zinc blende ZnS (space group #216) / PBEsol+D3(BJ) / cell volume: 149.6 Å³ / number of formula units Z: 4 / volume per atom: 18.70 Å³
Mg2Be4P3N (space group #8) / GGA-PBEsol / cell volume V: 251.7 Å³ / number of atoms in the cell: 20
SrAgNbO4 (space group #63) / r²SCAN / volume of the conventional unit cell (Z = 4): 460.3 Å³
FeCu4In (space group #216) / r²SCAN (remark: not the ground state) / unit cell volume: 323.4 Å³ / number of formula units Z: 4
Ru3Rh4P4 (space group #187) / r²SCAN / unit-cell volume: 147.5 Å³ / number of formula units Z: 1 / volume per atom: 13.41 Å³
magnesite (MgCO3) (space group #167) / GGA-PBEsol / volume of the unit cell (hexagonal axes, Z = 6): 278.5 Å³
TiW3 (space group #71) / r²SCAN / cell volume: 127.2 Å³ / number of formula units Z: 2 / volume per atom: 15.90 Å³
InGaNSb (space group P3m1) / LDA / volume of the unit cell (Z = 1): 83.34 Å³ / volume per atom: 20.83 Å³
Ru2FeNi (space group #12) / GGA-PBEsol / cell volume (Z = 2): 97.11 Å³ / volume per atom: 12.14 Å³
HgCl (space group I4/mmm) / GGA-PBEsol / unit cell volume (8 atoms): 216.2 Å³
LuInTa2O8 (space group #3) / SevenNet-l3i5 (machine-learned potential) / unit-cell volume (Z = 1): 151.4 Å³
LiCd5As3Se (space group Ibca) / r2SCAN+rVV10 / conventional cell volume (Z = 16): 3954 Å³
Li2Ag4O3 (space group #12) / r²SCAN / volume of the conventional unit cell: 480.2 Å³ / number of formula units Z: 4
Cm2(CN2)3 (space group #12) / r²SCAN / conventional cell volume: 302.5 Å³ / number of atoms in the cell: 22
YbCo5P3 (space group #62) / r²SCAN / cell volume V: 427.7 Å³ / number of formula units Z: 4
ordered Ta0.5Nb0.5Mo (space group #216) / SevenNet-l3i5 (machine-learned potential) / unit-cell volume: 270.2 Å³ / number of atoms in the cell: 16